DFT results

rhombohedral KAgF₆ in No. 166
functional: SevenNet-l3i5+D3(BJ) (machine-learned potential)
volume of the conventional unit cell (hexagonal axes, Z = 3): 360.7 Å³
volume per atom: 15.03 Å³

tetragonal V₄PdZn in No. 123
functional: hybrid DFT (HSE06)
volume of the conventional unit cell: 81.33 Å³
number of atoms in the cell: 6

trigonal Sc₂Rh₃In in No. 164
functional: DFT (r2SCAN)
cell volume: 196.7 Å³
number of atoms in the cell: 12
volume per atom: 16.39 Å³

tetragonal FrYS₄ in No. 125
functional: r²SCAN+rVV10
unit cell volume (12 atoms): 309.5 Å³

orthorhombic CaBiTaO₅ in No. 61
functional: hybrid DFT (HSE06)
unit cell volume (Z = 8): 921.6 Å³

monoclinic MgPt₃N₃F₃ in No. 6
functional: DFT-PBE
unit cell volume: 139.5 Å³
number of atoms in the cell: 10

tetragonal Hf₂GeSiS₂ in No. 115
functional: DFT-PBE
volume of the unit cell (6 atoms): 102.7 Å³

Pd2Pt6In in Imm2
functional: hybrid DFT (HSE06)
unit cell volume (18 atoms): 278.0 Å³

Ba2ScSnO6 in Fm-3m
functional: PET-OMat-S (machine-learned potential)
unit cell volume (Z = 4): 595.0 Å³

monoclinic Na₂LaTcN₄ in No. 5
functional: DFT-PBEsol
conventional cell volume (16 atoms): 274.6 Å³

orthorhombic BaRh₂GeAs in No. 42
functional: PET-OMAD-S (machine-learned potential)
cell volume V: 415.9 Å³
number of formula units Z: 4

rhombohedral Ca₂ScTaO₆ in No. 148
functional: DFT-PBEsol
unit cell volume (hexagonal axes): 367.2 Å³
number of formula units Z: 3

Mo2S2SeTe in P3m1
functional: rev-vdW-DF2
unit cell volume: 121.5 Å³
number of formula units Z: 1

KSr2Ir6Si2As4 in I4/mmm
functional: DFT (r2SCAN)
conventional cell volume (Z = 2): 599.4 Å³

tetragonal NaSr₂Ge₂ in No. 127
functional: DFT (r2SCAN)
unit cell volume: 300.2 Å³
number of formula units Z: 2

ScNiP in P-6m2
functional: DFT (r2SCAN)
cell volume V: 44.40 Å³
number of formula units Z: 1

orthorhombic CsCoPuSe₃ in No. 63
functional: r²SCAN+rVV10
unit cell volume: 713.0 Å³
number of atoms in the cell: 24
volume per atom: 29.71 Å³

hexagonal Ta₇C₃ in No. 173
functional: DFT (r2SCAN)
volume of the conventional unit cell: 287.4 Å³
number of atoms in the cell: 20

kagome Fe₃Sn₂
functional: LAK
unit cell volume (hexagonal axes): 538.2 Å³
number of atoms in the cell: 30

tetragonal SnSe in No. 139
functional: PET-OMat-S (machine-learned potential)
volume of the unit cell (8 atoms): 237.5 Å³
volume per atom: 29.69 Å³

monoclinic Zr₂Ta₃Ge₄ in No. 14
functional: DFT (r2SCAN)
unit-cell volume (Z = 2): 313.2 Å³

orthorhombic Bi₂TeSe₅ in No. 63
functional: r²SCAN+D4
unit cell volume: 1084 Å³
number of formula units Z: 4

monoclinic TbSb₃Se₆ in No. 11
functional: r²SCAN+rVV10
unit-cell volume (Z = 2): 554.8 Å³

heazlewoodite (Ni₃S₂)
functional: HSE06+D3
remark: D3 may have made this false
unit cell volume (hexagonal axes, 15 atoms): 188.1 Å³
volume per atom: 12.54 Å³

orthorhombic PtRuGeSi in No. 26
functional: DFT-PBE
volume of the conventional unit cell: 121.2 Å³
number of atoms in the cell: 8
volume per atom: 15.15 Å³

hexagonal Ba₂NiZn₂P₃ in No. 194
functional: DFT (r2SCAN)
volume of the unit cell (16 atoms): 352.8 Å³

pyrochlore La₂Ti₂O₇ in No. 227
functional: DFT-PBEsol
cell volume V: 1114 Å³
number of atoms in the cell: 88
volume per atom: 12.66 Å³

triclinic La₃IrAu in No. 2
functional: DFT (r2SCAN)
unit cell volume (Z = 2): 294.7 Å³

monoclinic Na₂La₂SeS₃ in No. 8
functional: PBEsol+D3(BJ)
unit cell volume: 387.4 Å³
number of formula units Z: 2

monoclinic PdBrCl in No. 4
functional: r²SCAN+rVV10
volume of the unit cell (Z = 2): 141.3 Å³

tetragonal CoRh₂Pt in No. 119
functional: DFT (LDA)
unit-cell volume: 103.4 Å³
number of atoms in the cell: 8

cubic PtIrCu₂ in No. 225
functional: DFT-PBEsol
cell volume (16 atoms): 207.2 Å³